Calculated properties

- SnCu4GeTe6 in No. 8, +1% strain along [010], no Poisson relaxation: r2SCAN electronic density of states near the Fermi level (within about 0.4 eV) 0.194 states/eV per atom, strain energy 0.706 meV per atom, uniaxial tensile stress (negative in compression) 0.928 GPa
- NbRh in P4/mmm, Cu substituting for Rh, 1 in 16: r2SCAN+SOC electronic density of states near the Fermi level (within about 0.4 eV) 0.825 states/eV per atom
- C14 Laves phase Cr2Ti, (10-10) in-plane biaxial strain of -0.75%: LDA electronic density of states near the Fermi level (within about 0.4 eV) 0.775 states/eV per atom
- magnesium platinum boride (Mg2Pt6B) in No. 225: sX-LDA electronic density of states near the Fermi level (within about 0.4 eV) 0.290 states/eV per atom